First-principles data

## Ir2 Pt3 V3 [Immm]
r²SCAN results
magnitude of the spin contribution to the iridium magnetic moment in the presence of SOC: 0.12 μB
net spin magnetisation including spin-orbit coupling: 0.65 μB per formula unit

## Co1 Np1 O8 Pb2 [Cmmm]
r²SCAN results
magnitude of the spin contribution to the cobalt magnetic moment in the presence of SOC: 2.51 μB
magnitude of the spin contribution to the neptunium magnetic moment in the presence of SOC: 0.93 μB

## Ba1 Cu2 O7 Sr1 Tl1 Y1 [Pm]
r2SCAN+U results
magnitude of the spin contribution to the copper magnetic moment in the presence of SOC: 0.58 μB

## Br8 Na1 Pb2 Pu1 [P-1]
r2SCAN+U results
magnitude of the spin contribution to the plutonium magnetic moment in the presence of SOC: 4.65 μB
net spin magnetisation including spin-orbit coupling: 4.85 μB per formula unit

## Tl2Rh2NpS6 [C2/m]
r²SCAN results
magnitude of the spin contribution to the neptunium magnetic moment in the presence of SOC: 2.77 μB

## In1 Mo1 O6 Sb1 [P42nm]
r²SCAN results
magnitude of the spin contribution to the molybdenum magnetic moment in the presence of SOC: 1.06 μB

## Ce1 Co1 F6 Tl1 [P-31c]
r2SCAN+U results
magnitude of the spin contribution to the cerium magnetic moment in the presence of SOC: 0.93 μB
magnitude of the spin contribution to the cobalt magnetic moment in the presence of SOC: 2.65 μB
net spin magnetisation including spin-orbit coupling: 3.99 μB per formula unit

## B4 Ru4 Yb1 [I41/acd]
r²SCAN results
magnitude of the spin contribution to the ytterbium magnetic moment in the presence of SOC: 0.39 μB

## K4Np3MoO12 [C2/m]
r2SCAN+U results
magnitude of the spin contribution to the molybdenum magnetic moment in the presence of SOC: 1.74 μB
net spin magnetisation including spin-orbit coupling: 4.88 μB per formula unit

## MgMnI4 [C2/m]
r2SCAN+U+rVV10 results
magnitude of the spin contribution to the manganese magnetic moment in the presence of SOC: 4.63 μB

## W2Co3Pt4 [C2/m]
r²SCAN results
magnitude of the spin contribution to the tungsten magnetic moment in the presence of SOC: 0.19 μB
net spin magnetisation including spin-orbit coupling: 0.31 μB per formula unit

## Br3 Eu1 Sb1 Yb2 [P4/mmm]
r2SCAN+rVV10 results
magnitude of the spin contribution to the europium magnetic moment in the presence of SOC: 6.84 μB
net spin magnetisation including spin-orbit coupling: 7.04 μB per formula unit

## Ni1 Np1 S5 Sr2 [Cmc21]
r²SCAN results
magnitude of the spin contribution to the nickel magnetic moment in the presence of SOC: 1.28 μB
magnitude of the spin contribution to the neptunium magnetic moment in the presence of SOC: 2.75 μB

## Cu1 F12 Ra2 V2 [P1]
r2SCAN+U results
magnitude of the spin contribution to the copper magnetic moment in the presence of SOC: 0.74 μB
magnitude of the spin contribution to the vanadium magnetic moment in the presence of SOC: 1.50 μB

## La2 P4 Pt3 Ru1 [P-4m2]
r²SCAN results
magnitude of the spin contribution to the ruthenium magnetic moment in the presence of SOC: 0.52 μB

## Br6 Fe1 Sr1 Tl2 [P-1]
r2SCAN+U+rVV10 results
magnitude of the spin contribution to the iron magnetic moment in the presence of SOC: 3.63 μB